DFT results

* barium chromate(V) (Ba3Cr2O8) (space group C2): r2SCAN+U calculated density 5.24 g/cc; vs lab value: Ba3Cr2O8 (hexagonal, R-3m): density 5.25 g/cm³ (298 K)